{"formula": "Mn2IrPd5", "sg": "No. 123", "case": "double counting: fixed, bands: r2scan, kelvin: 600", "xc": "r2SCAN+DMFT at 600 K with a fixed double counting, paramagnetic", "charge gap of the paramagnetic DMFT solution [eV]": 0.0, "largest PM-state long-lived site magnetic moment along one axis calculated with DMFT [μB]": 4.08, "highest DMFT-calculated instantaneous local moment along the quantization axis [μB]": 4.16}
{"formula": "Bi2Sb2SiO8", "sg": "No. 54", "xc": "r2SCAN meta-GGA", "ΔE_f [eV per atom]": -1.7}
{"formula": "Ca2NF", "sg": "No. 160", "xc": "r2SCAN meta-GGA", "energy above the convex hull [meV per atom]": 79, "E_coh per atom [eV per atom]": 4.64, "density ρ [g/cm³]": 3.01}
{"formula": "CaGa2I6", "sg": "No. 146", "xc": "r2SCAN+rVV10", "elastic tensor component C15 [GPa]": 2.6}
{"formula": "alpha-CO", "sg": "No. 198", "case": "at 0.5 GPa", "xc": "r2SCAN+D3(BJ)", "calculated direct gap E_g,dir [eV]": 6.262}
{"formula": "Y6AsTe3S2", "sg": "No. 12", "xc": "r2SCAN+rVV10", "4d-projected electron count per Y site in the occupied bands": 2.2, "4s-projected electron count per As site in the occupied bands": 1.5, "barycentre of the filled part of the As 4s band referenced to the Fermi energy [eV]": -11.59, "4p-projected electron count per As site in the occupied bands": 3.9, "barycentre of the filled part of the As 4p band referenced to the Fermi energy [eV]": -3.51, "5s-projected electron count per Te site in the occupied bands": 1.6}
{"formula": "Ni2MnGa", "sg": "I4/mmm", "case": "at 10 GPa", "xc": "PBEsol+DMFT", "maximum PM-phase persistent d-shell moment [μB]": 3.218, "largest instantaneous d-electron local moment [μB]": 3.433}
{"formula": "SrZrxSn1−xO3 (x = 0.5)/PbSnO3 heterostructure (substrate: PbSnO3(001))", "xc": "a dielectric-dependent hybrid + SOC", "remark": "this method failed a lab check: barrier for electrons", "conduction band discontinuity ΔE_c (positive if higher in the second layer) [eV]": -2.508}
{"formula": "YZrCu2", "sg": "No. 123", "xc": "r2SCAN meta-GGA", "worst-axis resistivity scaling figure of merit ρ_0 × λ [×10⁻¹⁶ Ω m²]": 26.6}
{"formula": "C3Se2Cl4", "sg": "No. 11", "xc": "r2SCAN+rVV10 shifted to the HSE06 gap", "calculated absorption onset relative to the band gap [eV]": 0.12, "threshold energy for direct absorption of 10 per micrometer [eV]": 2.81, "direct contribution to the absorption coefficient at 589 nm [per μm]": 0.00, "theoretical maximum power conversion efficiency of a 0.5 μm thick solar cell from direct absorption [%]": 9.3}
{"formula": "amorphous O-Te (33.3 at.% Te, balance O)", "case": "substitutional Ti on the Te site (TiTe), avg. over sites", "xc": "HSE06 hybrid DFT", "remark": "this method failed its lab check; a learned potential made the glass", "acceptor ionization energy (0/-1) [eV]": 2.98, "(0/-1) charge transition level below the CBM [eV]": 0.94, "(-1/-2) charge transition level above the VBM [eV]": 2.29, "(-1/-2) charge transition level below the CBM [eV]": 1.63}
{"formula": "Ca3MgSn12", "sg": "No. 123", "xc": "r2SCAN meta-GGA", "L* (CIELAB colour)": 94, "redness (a*)": -1, "yellowness (b*)": 3, "chroma (C*_ab)": 4}
{"formula": "TlHPO3", "sg": "No. 14", "xc": "r2SCAN meta-GGA", "energy above the convex hull [meV per atom]": 39, "E_coh per atom [eV per atom]": 4.35, "density ρ [g/cm³]": 5.15, "SOC-corrected formation energy [eV per atom]": -1.598}
{"formula": "W3VCN", "sg": "Imm2", "xc": "MACE-MPA-0 (machine-learned potential)", "frequency of the lowest Γ-point optical mode (negative values denote imaginary frequencies) [1/cm]": 80.14}
{"formula": "B19 WIr", "case": "-2.25% biaxial strain parallel to (010), zero out-of-plane strain", "xc": "vdW-DF2", "frequency of the lowest Γ-point optical mode (negative values denote imaginary frequencies) [1/cm]": 94.51}
{"formula": "LaTiNiAs2", "sg": "No. 119", "case": "at the lattice parameters of SrTiNiAs2", "xc": "r2SCAN-L", "density of electronic states g(E) within roughly 0.2 eV on either side of the Fermi level [states/eV per atom]": 1.013}